[r²SCAN] monoclinic AgGa2La8 in C2/m, no. 12: real part of the relative permittivity at 633 nm = -9.7, imaginary part of the dielectric function at 633 nm = 24
[r²SCAN] rhombohedral HgIn4S8Sn in R3m, no. 160: real part of the relative permittivity at 633 nm = 8.4, imaginary part of the dielectric function at 633 nm = 0.60
[r²SCAN] Pd2CuAl in Fm-3m: real part of the relative permittivity at 633 nm = -7.2, imaginary part of the dielectric function at 633 nm = 11
[r²SCAN] tetragonal As3MgRh4Sr2 in P-4m2, no. 115: real part of the relative permittivity at 633 nm = 0.20, imaginary part of the dielectric function at 633 nm = 16
[r²SCAN] orthorhombic Al7Ni5Sc in Imm2, no. 44: real part of the relative permittivity at 633 nm = -0.87, imaginary part of the dielectric function at 633 nm = 16
[r²SCAN] monoclinic Co2RhTe6 in C2/m, no. 12: real part of the relative permittivity at 633 nm = 8.6, imaginary part of the dielectric function at 633 nm = 26
[r²SCAN] hexagonal Pt3U in P63/mmc, no. 194: real part of the relative permittivity at 633 nm = 12, imaginary part of the dielectric function at 633 nm = 19
[r²SCAN] InGa4Bi in P6/mmm: real part of the relative permittivity at 633 nm = -23, imaginary part of the dielectric function at 633 nm = 34
[r²SCAN] orthorhombic HfNb14Zr in Cmmm, no. 65: real part of the relative permittivity at 633 nm = -5.7, imaginary part of the dielectric function at 633 nm = 15
[r²SCAN] orthorhombic PtRu5Y6 in Immm, no. 71: real part of the relative permittivity at 633 nm = -3.9, imaginary part of the dielectric function at 633 nm = 11
[r²SCAN] rhombohedral Al6Ga12Mg in R-3, no. 148: real part of the relative permittivity at 633 nm = -61, imaginary part of the dielectric function at 633 nm = 18
[r²SCAN] A15 V3Sb in Pm-3n: real part of the relative permittivity at 633 nm = -4.3, imaginary part of the dielectric function at 633 nm = 34
[r²SCAN] hexagonal AuMgZr in P63/mmc, no. 194: real part of the relative permittivity at 633 nm = 3.1, imaginary part of the dielectric function at 633 nm = 21
[r²SCAN] rhombohedral Ag3Au8Sr in R3m, no. 160: real part of the relative permittivity at 633 nm = -11, imaginary part of the dielectric function at 633 nm = 10
[r²SCAN] tetragonal As4Ni3PdSr2 in P-4m2, no. 115: real part of the relative permittivity at 633 nm = -6.2, imaginary part of the dielectric function at 633 nm = 9.1
[r²SCAN] cubic IrLaPdY in F-43m, no. 216: real part of the relative permittivity at 633 nm = -0.92, imaginary part of the dielectric function at 633 nm = 15